Computed values

Within PBEsol, ZnSnO2 in Pm is found to have a volume of the unit cell (12 atoms) of 189.6 Å³.
Within HSEsol, the V-Au compound VAu3 in R-3m is found to have a cell volume V (hexagonal axes) of 202.5 Å³ and a number of atoms in the cell of 12.
Sr2AuP in R3m was studied in r2SCAN+rVV10, where its conventional cell volume (hexagonal axes, 12 atoms) equals 374.3 Å³ and its volume per atom equals 31.19 Å³.
AlBNP in P-6m2 was studied in LDA, where its cell volume V (4 atoms) equals 55.98 Å³.
Within EAM (force field), the Pt-Pd-Co compound PtPdCo3 in Imm2 is found to have a unit cell volume (Z = 2) of 126.5 Å³.
Within r2SCAN+rVV10, Al2InB2As5 in Cm is found to have a cell volume of 392.4 Å³ and a number of atoms in the cell of 20.
Within r2SCAN+rVV10, the Pt-Pb-Bi compound PtPb2Bi2 in P4bm is found to have a unit cell volume (Z = 2) of 274.7 Å³.
Within PBEsol, TiW2Al6 in C222 is found to have a volume of the conventional unit cell of 279.1 Å³ and a number of formula units Z of 2.
lithium hydroxychloride in Pnma was studied in r2SCAN, where its volume of the conventional unit cell equals 294.8 Å³ and its number of atoms in the cell equals 20.
PdPt2Ga2 in C2/m was studied in r2SCAN, where its unit cell volume equals 158.9 Å³ and its number of formula units Z equals 2.
Within PET-OMAD-S (machine-learned potential), hcp rhodium metal in P63/mmc is found to have a unit-cell volume of 26.95 Å³ and a number of atoms in the cell of 2.
Within MACE-MPA-0 (machine-learned potential), the Rh-Co-Ni-Al compound Rh2CoNiAl4 in P4/mmm is found to have a unit cell volume of 101.6 Å³, a number of formula units Z of 1 and a volume per atom of 12.71 Å³.
tin germanide (SnGe3) in R3m was studied in GFN1-xTB (tight binding), where its unit cell volume (hexagonal axes) equals 314.2 Å³, its number of formula units Z equals 3 and its volume per atom equals 26.19 Å³.
HfZr2S3Se3 in Cm was studied in HSE06+D3, where its cell volume V equals 440.4 Å³ and its number of atoms in the cell equals 18.
iron in I4/mmm was studied in PBEsol, where its unit cell volume equals 20.68 Å³, its number of atoms in the cell equals 2 and its volume per atom equals 10.34 Å³.
calcium scandium nickel silicide (CaSc3NiSi5) in Pmmn was studied in r2SCAN, where its volume of the conventional unit cell equals 350.6 Å³ and its number of atoms in the cell equals 20.
Within r2SCAN, scandium chromium oxide (ScCrO4) in I41/amd is found to have a volume of the conventional unit cell (Z = 4) of 278.0 Å³.
Within r2SCAN, Sc3ZrO in R3m is found to have a volume of the conventional unit cell (hexagonal axes, 15 atoms) of 284.1 Å³.
strontium aluminum oxide (SrAlO3) in Pm-3m was studied in r2SCAN, where its volume of the unit cell equals 54.75 Å³ and its number of atoms in the cell equals 5.
cesium yttrium magnesium sulfide (CsYMgS3) in Cmcm was studied in r2SCAN+rVV10, where its unit cell volume equals 670.8 Å³ and its number of formula units Z equals 4.
Within r2SCAN+rVV10, rubidium potassium nickel hydride (RbKNiH6) in P3m1 is found to have a unit cell volume (9 atoms) of 122.5 Å³.
the La-Co-Sn compound La5CoSn in P4/mmm was studied in SG4, where its volume of the unit cell equals 195.3 Å³ and its number of atoms in the cell equals 7.
Within LDA, scandium gallium phosphide (Sc2GaP3) in P-6m2 is found to have a volume of the conventional unit cell (Z = 1) of 104.9 Å³ and a volume per atom of 17.48 Å³.
Within r2SCAN+rVV10, indium aluminum niobium telluride (InAlNbTe5) in P1 is found to have a volume of the unit cell (Z = 4) of 1041 Å³.
Within MACE-MPA-0 (machine-learned potential), La2NiP2Se in P-6m2 is found to have a unit cell volume of 185.9 Å³ and a number of formula units Z of 1.
Ba3Ta2O8 in R-3m was studied in r2SCAN+rVV10, where its conventional cell volume (hexagonal axes, 39 atoms) equals 669.7 Å³ and its volume per atom equals 17.17 Å³.
Ga2AlAs2Sb5 in R3m was studied in SCAN+rVV10, where its conventional cell volume (hexagonal axes) equals 887.2 Å³, its number of formula units Z equals 3 and its volume per atom equals 29.57 Å³.
chalcopyrite copper aluminum sulfide in I-42d was studied in r2SCAN, where its unit-cell volume equals 293.8 Å³, its number of atoms in the cell equals 16 and its volume per atom equals 18.36 Å³.
Within HSE06+D3, HgInAlS4 in I-4 is found to have a conventional cell volume of 319.5 Å³ and a number of formula units Z of 2.
aluminum arsenide in R-3m was studied in PBEsol, where its volume of the unit cell (hexagonal axes) equals 108.9 Å³ and its number of formula units Z equals 3.
type-I clathrate K4Si23 was studied in r2SCAN0, where its unit cell volume (54 atoms) equals 1077 Å³ and its volume per atom equals 19.95 Å³.
PbCd3Se2Te2 in Amm2 was studied in r2SCAN, where its cell volume (Z = 2) equals 522.7 Å³.